DFT results

r2SCAN meta-GGA predicts that a (101)-oriented surface of beta-Fe2O(PO4) in I41/amd, no. 141 (terminated by a half layer of Fe over O) has a surface energy γ̄ (mean of top and bottom surfaces) of 1.30 J/m^2 and a tensile surface stress averaged over both faces and all in-plane directions of -0.1 N/m. r2SCAN+U predicts that the (010) surface of CaZnFe(AsO4)2(O2) in P-1 (ending in Ca (out of CaFe) over O and, on the other side, ending in O over Fe (out of CaFe) and O) has a surface energy γ̄ (mean of top and bottom surfaces) of 0.74 J/m^2, an E − E_VBM of occupied surface states of 0.14 eV, an empty surface state depth below EC of 0.12 eV and a tensile surface stress averaged over both faces and all in-plane directions of -0.6 N/m. r2SCAN meta-GGA gives a (101)-oriented surface of Zr4GaSi in I422, no. 97 (terminated by Zr over Ga and, on the other side, terminated by Zr over Si) a surface energy γ̄ (mean of top and bottom surfaces) of 1.94 J/m^2 and a tensile surface stress averaged over both faces and all in-plane directions of 1.9 N/m. r2SCAN meta-GGA predicts that a (001)-oriented surface of Cr3SnN in P-4m2, no. 115 (terminated by Cr over N and, on the other side, terminated by CrSn over Cr) has a surface energy γ̄ (mean of top and bottom surfaces) of 1.22 J/m^2 and a tensile surface stress averaged over both faces and all in-plane directions of 3.2 N/m. r2SCAN meta-GGA predicts that a (100)-oriented surface of β-tin(II) tetraborate (terminated by B over 2 O and, on the other side, terminated by SnO over B) has a surface energy γ̄ (mean of top and bottom surfaces) of 0.66 J/m^2, an empty surface state depth below EC of 0.86 eV and a tensile surface stress averaged over both faces and all in-plane directions of 0.4 N/m. r2SCAN+rVV10 gives the (100) surface of C12H12Dy2N2O16 in P-1 (ending in H (out of CH) over H (out of HN), H, half a plane of O, N (out of HN), C, C, CHO (out of CH2O) and 2 O and, on the other side, ending in H (out of CH2O) over CH, H (out of HN), H, H, half a plane of O, H, N (out of HN), C (out of CH) and C) a surface energy γ̄ (mean of top and bottom surfaces) of 0.44 J/m^2 and a tensile surface stress averaged over both faces and all in-plane directions of 0.0 N/m. r2SCAN meta-GGA gives the (101) surface of Co5Ga6 in Immm (ending in Co over 2 Ga and, on the other side, ending in 2 Ga over 2 Co, 2 Ga and 2 Co) a surface energy γ̄ (mean of top and bottom surfaces) of 1.75 J/m^2 and a tensile surface stress averaged over both faces and all in-plane directions of 0.8 N/m. r2SCAN meta-GGA gives a (10-11)-oriented surface of SmIr3B2 in P6/mmm, no. 191 (terminated by Ir over B and, on the other side, terminated by B over SmIr2) a surface energy γ̄ (mean of top and bottom surfaces) of 1.85 J/m^2 and a tensile surface stress averaged over both faces and all in-plane directions of 0.3 N/m. r2SCAN meta-GGA gives a (110)-oriented surface of Y4IrIn in F-43m, no. 216 (terminated by In over 5 Y and, on the other side, terminated by Y6Ir2In2 over In) a surface energy γ̄ (mean of top and bottom surfaces) of 1.20 J/m^2 and a tensile surface stress averaged over both faces and all in-plane directions of 0.5 N/m. r2SCAN meta-GGA predicts that the (100) surface of B2 CoAl in Pm-3m (ending in Co over Al and, on the other side, ending in Al over Co) has a surface energy γ̄ (mean of top and bottom surfaces) of 2.91 J/m^2 and a tensile surface stress averaged over both faces and all in-plane directions of 2.4 N/m. r2SCAN meta-GGA gives a (100)-oriented surface of Ca3AlO in Pm-3m, no. 221 (terminated by CaAl over Ca2O and, on the other side, terminated by Ca2O over CaAl) a surface energy γ̄ (mean of top and bottom surfaces) of 0.78 J/m^2 and a tensile surface stress averaged over both faces and all in-plane directions of 0.5 N/m. r2SCAN meta-GGA predicts that a (110)-oriented surface of A15 Mo3Ge (terminated by Ge over Mo and, on the other side, terminated by Mo over Mo and Mo) has a surface energy γ̄ (mean of top and bottom surfaces) of 2.62 J/m^2 and a tensile surface stress averaged over both faces and all in-plane directions of 3.3 N/m. r2SCAN+rVV10 gives a (11-1)-oriented surface of Cd2Zn2TeSe3 in C2, no. 5 (terminated by Se over CdZn and, on the other side, terminated by ZnSe over CdSe) a surface energy γ̄ (mean of top and bottom surfaces) of 0.47 J/m^2 and a tensile surface stress averaged over both faces and all in-plane directions of 0.3 N/m. r2SCAN meta-GGA gives the (10-11) surface of MnNb3S6 in P6322 (ending in S over Nb, S, S, Nb, S, S, Nb, S and Mn and, on the other side, ending in S over Nb, S, S, Nb, S and Mn) a surface energy γ̄ (mean of top and bottom surfaces) of 1.34 J/m^2 and a tensile surface stress averaged over both faces and all in-plane directions of 0.2 N/m. r2SCAN meta-GGA predicts that a (110)-oriented surface of L12 TaCo3 (terminated by 2 Co over TaCo and, on the other side, terminated by TaCo over 2 Co) has a surface energy γ̄ (mean of top and bottom surfaces) of 2.89 J/m^2 and a tensile surface stress averaged over both faces and all in-plane directions of 1.3 N/m. r2SCAN meta-GGA predicts that a (001)-oriented surface of SrIr2As2 in I4/mmm, no. 139 (terminated by As over 2 Ir and, on the other side, terminated by Sr over As) has a surface energy γ̄ (mean of top and bottom surfaces) of 0.65 J/m^2 and a tensile surface stress averaged over both faces and all in-plane directions of 0.5 N/m. r2SCAN+rVV10 predicts that the (0001) surface of AgInSe2 in P3m1 (ending in Ag over Se and, on the other side, ending in Se over In) has a surface energy γ̄ (mean of top and bottom surfaces) of 0.25 J/m^2 and a tensile surface stress averaged over both faces and all in-plane directions of -0.4 N/m. r2SCAN meta-GGA gives a (112)-oriented surface of SrAuZn2Al in Imm2, no. 44 (terminated by Au over SrZnAl and, on the other side, terminated by Zn over SrZnAl) a surface energy γ̄ (mean of top and bottom surfaces) of 0.84 J/m^2 and a tensile surface stress averaged over both faces and all in-plane directions of 0.6 N/m. r2SCAN meta-GGA predicts that a (114)-oriented surface of Sr2Mn3As2O2 in I4/mmm, no. 139 (terminated by Mn over SrAs and, on the other side, terminated by SrAs over Mn2O2) has a surface energy γ̄ (mean of top and bottom surfaces) of 1.01 J/m^2 and a tensile surface stress averaged over both faces and all in-plane directions of 0.6 N/m. r2SCAN meta-GGA predicts that a (100)-oriented surface of half-Heusler HfPdSn in F-43m, no. 216 (terminated by HfSn over Pd and, on the other side, terminated by Pd over HfSn) has a surface energy γ̄ (mean of top and bottom surfaces) of 1.83 J/m^2 and a tensile surface stress averaged over both faces and all in-plane directions of 2.1 N/m. r2SCAN meta-GGA gives a (110)-oriented surface of tungsten hemiboride in I4/mcm, no. 140 (terminated by a half layer of W over 2 B and, on the other side, terminated by a half layer of W over 2 W) a surface energy γ̄ (mean of top and bottom surfaces) of 3.78 J/m^2 and a tensile surface stress averaged over both faces and all in-plane directions of 3.3 N/m. r2SCAN meta-GGA gives a (110)-oriented surface of perovskite-type SmRh3B (terminated by SmRhB over 2 Rh and, on the other side, terminated by 2 Rh over SmRhB) a surface energy γ̄ (mean of top and bottom surfaces) of 2.18 J/m^2 and a tensile surface stress averaged over both faces and all in-plane directions of 1.4 N/m. r2SCAN meta-GGA predicts that a (001)-oriented surface of Sr2ScIrO6 in C2/m, no. 12 (terminated by Sc over O and, on the other side, terminated by O over Sr) has a surface energy γ̄ (mean of top and bottom surfaces) of 1.84 J/m^2 and a tensile surface stress averaged over both faces and all in-plane directions of 0.5 N/m. r2SCAN+U predicts that a (001)-oriented surface of Ti15TaO32 in P-4m2, no. 115 (terminated by 4 O over Ti3Ta and, on the other side, terminated by 4 O over 4 Ti, 4 O, 4 O, 4 Ti, 4 O, 4 O and 4 Ti) has a surface energy γ̄ (mean of top and bottom surfaces) of 1.26 J/m^2 and a tensile surface stress averaged over both faces and all in-plane directions of 2.8 N/m.